r²SCAN predicts that triclinic C12H12Cl3FN4O3S (P1, #1) has a r2SCAN gap without SOC of 3.55 eV.
r²SCAN gives rhombohedral Cs5Rb3F8 (R-3m, #166) a r2SCAN gap without SOC of 6.12 eV.
r²SCAN predicts that orthorhombic KBa2PaSe5 (Immm, #71) has a r2SCAN gap without SOC of 1.32 eV.
r²SCAN predicts that tetragonal Sr8AuSb5 (I-4, #82) has a r2SCAN gap without SOC of 0.99 eV.